Simulation summary

1. NbTiC2 (P4/mmm), periodic 1/1 multilayer: GGA-PBE density of states within about 0.4 eV of the Fermi level 0.321 states/eV per atom, Drude plasma energy (mean over directions) 5.825 eV, Drude plasma energy (in the basal plane) 5.781 eV, Drude plasma energy (along c) 5.913 eV, resistivity times mean free path, ρλ (mean over directions) 9.790 10⁻¹⁶ Ω m², resistivity times mean free path, ρλ (in the basal plane) 9.859 10⁻¹⁶ Ω m²
2. CuLaO2Br (Cmcm): r²SCAN+rVV10 volume 18.8 Å³/atom
3. jadeite (AlNaSi2O6): GGA-PBEsol net moment 0.00 μB/atom
4. YbC2 (I4/mmm): r²SCAN energy of formation -0.29 eV/atom; vs experiment: formation enthalpy = -17.9 kcal/mol (298.15 K)
5. In2Au7Pt (Amm2), spin polarization neglected: r²SCAN energy of formation -0.14 eV/atom
6. GeC, two-dimensional crystal, bilayer, parallel stacking, C over C: rev-vdW-DF2 binding energy of the two layers 0.185 J/m²
7. Al2ScN3 (P3m1), biaxially strained by +1% in the (0001) plane: PBE0 theoretical band gap 4.92 eV
8. Cu2NaKO4 (P2/m): r²SCAN+rVV10 density 4.22 g/cm³, energy above competing phases 31 meV/atom, cohesive energy 3.87 eV/atom